crystal & symmetry & system & method & remark & result \\
\hline
Hf$_3$VC$_4$ & #221 & - & WC & - & electronic density of states near the Fermi level (within about 0.4 eV) 0.359 states/eV per atom \\
TiV$_5$C$_3$ & #12 & - & r2SCAN & - & occupation n_3d per Ti atom 2.9; E$_F$-referenced center of mass of the occupied Ti 3d partial DOS -2.47 eV; occupation n_3d per V atom 3.9; E$_F$-referenced center of mass of the occupied V 3d partial DOS -2.34 eV; occupation n_2p per C atom 3.4; E$_F$-referenced center of mass of the occupied C 2p partial DOS -4.42 eV \\
ordered W$_{0.75}$Mo$_{0.25}$S$_2$ & #187 & - & r2SCAN+rVV10 & - & specific heat c at T = 300 K 0.279 J/g·K \\
Ta(110) bonded to Zr-terminated orthorhombic perovskite-structured CaZrO$_3$(010) & - & - & r2SCAN+rVV10 & - & interfacial distance 2.08 Å \\
Mo$_2$AlC & #166 & - & HSE06 & - & lowest optical phonon frequency at Γ (imaginary shown as negative) 134.2 cm^-1 \\
C$_{10}$H$_{11}$N$_3$O & #9 & - & r2SCAN+rVV10 & - & pressure derivative of the band gap -151 meV/GPa; computed slope of E$_g$ versus the natural logarithm of volume 1.55 eV; computed slope of the minimum direct gap vs. ln(V/V$_0$) 1.55 eV; bulk modulus under hydrostatic loading 10.3 GPa \\
orthorhombic BeHgZn3Te5 & Imm2, No. 44 & - & PBEsol & - & reciprocal of the direction-averaged inverse hole effective mass 0.183 m_0; modulus of rigidity (Hill average) 23.37 GPa; VRH Young's modulus 60.73 GPa; ν$_H$ 0.299; isotropic aggregate V$_P$ 3.629 km s⁻¹ \\
Cr2Te4O11 & P21/c & - & r2SCAN+U & - & occupation n_3d per Cr atom 4.0; chromium 3d band centre (filled states only, valence band top at zero) -2.09 eV; occupation n_5s per Te atom 1.4; tellurium 5s band centre (filled states only, valence band top at zero) -8.53 eV; occupation n_5p per Te atom 1.9; tellurium 5p band centre (filled states only, valence band top at zero) -4.74 eV \\
MnTiO$_3$(0001) on a BaAgP(0001) substrate & - & - & r2SCAN+rVV10 & - & W$_{sep}$ 1.09 J m-2; shortest distance across the interface 2.53 Å; interface dipole Δ 1.16 eV \\
AgHg2InBr4 & P1 & - & r2SCAN+rVV10 & - & hole effective mass m$_h$* at 4° from [100] 0.30 m_0; hole mass 9° off [111] 0.53 m_0; hole mass 8° off [01$\bar{1}$] 6.0 m_0 \\
PdPt$_3$Au & #12 & - & r2SCAN & - & colour parameter L* 89; CIE 1976 a* coordinate 1; CIE b* 6; metric chroma C*$_{ab}$ 6 \\
FrKNaSb & #164 & - & r2SCAN & - & computed band gap 0.62 eV \\
MgCuSb & #62 & - & r2SCAN & - & phonon MFP at 50% of cumulative κ$_L$ at 300 K from the Boltzmann transport equation with r2SCAN 5.7 nm; four-phonon (4ph) share of scattering among the phonons responsible for heat transport at 300 K from the Peierls–Boltzmann equation in r2SCAN 21.0 % \\
Sm$_4$O$_4$Se$_3$ & #38 & at 300 kelvin & r2SCAN & - & phonon frequency at which cumulative κ$_{lat}$ reaches 50% of the total 54 cm^-1; phonon frequency at which cumulative κ$_{lat}$ reaches 90% of the total 182 cm^-1 \\
Pt$_3$Te$_4$(0001) on a Mg$_4$Ta$_2$O$_9$(0001) substrate & - & - & r2SCAN+rVV10 & this method failed a lab check: work of separation & W$_{sep}$ 0.420 J m-2 \\
TiSi$_2$(010) [Cmcm] on a CuAl(11$\bar{2}$) substrate & - & - & r2SCAN+rVV10 & - & W$_{sep}$ 2.81 J m-2; shortest distance across the interface 2.27 Å; contact potential difference (CPD) -0.19 eV \\
C$_{12}$H$_8$Cl$_2$N$_2$O$_2$Os & #7 & - & r2SCAN+rVV10 & - & electron effective mass 6.00 m_0 \\
NiB & Cmcm & - & isotropic Eliashberg theory in r2SCAN & - & T$_c$ (isotropic Migdal–Eliashberg) 0.0 K \\
Ti$_3$V$_2$P$_3$ & #193 & - & r2SCAN & - & V quadrupolar coupling magnitude 2.65 MHz; highest ν$_{NQR}$(V) 0.568 MHz; EFG V$_{zz}$ (P) 2.87 ×10²¹ V/m²; (V$_{xx}$ − V$_{yy}$)/V$_{zz}$ at the P site 0.23 \\
BaYCuSe3 & Cmcm & holes & r2SCAN + spin-orbit coupling & The undoped crystal's own electrons and holes change the coefficient by 10 μV/K or more up to 10¹⁸ per cm³ at 900 K, and the second set's often at heavier doping and lower temperature too. Those values hang on the gap, and on giving electrons and holes the same relaxation time. r2SCAN usually makes a gap too narrow. HSE06 gives these bands a gap of 1.68 eV & thermopower at 600 K for a doping level of 1e+18 cm⁻³ 584 μV/K; thermopower at 600 K for a doping level of 1e+19 cm⁻³ 388 μV/K; thermopower at 600 K for a doping level of 1e+20 cm⁻³ 212 μV/K; thermopower at 600 K for a doping level of 1e+21 cm⁻³ 87 μV/K \\
BiCuZrS$_4$ & #74 & - & HSE06 & - & electronic part of the relative permittivity (ε$_{el}$) 9.38; index of refraction 3.06; optical anisotropy Δn 0.095; electronic zero-frequency reflectivity R(0) 0.258; α$_{el}$ 27.5 Å³ per formula unit \\
Ni$_6$FeO$_7$ & #5 & - & r2SCAN+U & - & E$_f$ -1.25 eV/atom \\
MgAgAu & #44 & - & r2SCAN & metallic, and in good metals electrons carry most of the heat & ratio of bulk to shear moduli (K/G) 4.42; longitudinal sound velocity 3.42 km s⁻¹; transverse sound velocity 1.43 km s⁻¹; average sound velocity 1.61 km s⁻¹; Θ$_D$ 185 K; minimal lattice thermal conductivity (k$_{min}$) 0.52 W m⁻¹ K⁻¹ \\
BaYAgTe3 & Cmcm & Sr on Ag's site, in the growth that favours it most & r2SCAN+rVV10 with HSE06 band edges & - & formation energy ΔE$_f$ with the Fermi level at the center of the bandgap 2.43 eV \\
Mo$_2$IrPt$_5$ & #38 & - & OFR2 & - & electronic density of states near the Fermi level (within about 0.4 eV) 0.896 states/eV per atom; MoIr$_3$–MoPt$_3$ mixing energy (P63/mmc endmembers as reference) 32.18 meV per atom \\
CaYPd$_5$Ge$_2$ & #123 & - & r2SCAN & - & volume-normalized absorption cross section of a small nanosphere in water (400–700 nm) 23 μm²/μm³; volume-normalized absorption cross section of a small nanosphere in water (700–1350 nm) 4.8 μm²/μm³ \\
Ga$_4$Al$_3$Sb$_7$ & #146 & neutral antimony vacancy defect (next to 2 Al and 2 Ga), 28 atoms per supercell & r2SCAN & - & average outward movement of the atoms coordinating the defect site -0.272 Å; maximum atomic displacement in the host lattice 0.712 Å \\
triclinic C10H8AgN2O10V4 & #2 & - & r2SCAN+rVV10 & - & calculated density 2.73 g cm⁻³ \\
Ni2CoGa & I4/mmm & - & r2SCAN + spin-orbit coupling & - & orbital magnetic moment of cobalt with spins along c 0.080 μB; m$_L$(Ni) with spins along the a direction 0.013 μB; m$_L$(Co) with spins along the a direction 0.079 μB \\
Ag$_6$(AsF$_6$)F$_6$ & #148 & - & r2SCAN & - & occupation n_4d per Ag atom 9.8; E$_F$-referenced center of mass of the occupied Ag 4d partial DOS -1.49 eV; occupation n_4s per As atom 0.6; E$_F$-referenced center of mass of the occupied As 4s partial DOS -12.35 eV; occupation n_4p per As atom 0.9; E$_F$-referenced center of mass of the occupied As 4p partial DOS -8.57 eV \\
Cs$_3$RbW$_2$S$_8$ & #164 & - & r2SCAN+rVV10 & - & m$_e$* (DOS) 3.3 m_0; conduction-band effective DOS at 300 K 1.5e+20 cm^-3; splitting between the lowest and second-lowest conduction bands 0.14 eV; hole effective mass m$_h$* 3.4 m_0; hole density-of-states effective mass 12 m_0; 300 K effective density of valence-band states N$_V$ 1.1e+21 cm^-3 \\
Na$_3$SiO$_3$(OH)·H$_2$O & #14 & - & r2SCAN & - & E(VB) − E(VB−1) 0.00 eV \\